Computed values

monoclinic GaIn3As4 in P2/m, at a pressure of 6 GPa by HSEsol → average DOS within approximately ±0.2 eV of the Fermi level 0.257 states/eV per atom
orthorhombic Ba2Zn4AlGaPb2 in Amm2 by r²SCAN (remark: doubtful) → average DOS within approximately ±0.2 eV of the Fermi level 0.367 states/eV per atom
orthorhombic La4Ag5Au in Amm2 by r²SCAN → average DOS within approximately ±0.2 eV of the Fermi level 0.818 states/eV per atom, Hill-averaged shear modulus GH 14.57 GPa, Young's modulus (Voigt–Reuss–Hill average) 40.08 GPa, Poisson's ratio (Hill) 0.375, isotropic aggregate VP 2.987 km s⁻¹, polycrystalline shear wave velocity 1.335 km s⁻¹
tetragonal cupric oxide in P42/mmc, (100) plane strained biaxially by +3% by LDA (VWN) → average DOS within approximately ±0.2 eV of the Fermi level 0.572 states/eV per atom, avg. Fermi velocity vF 2.867 10⁵ m/s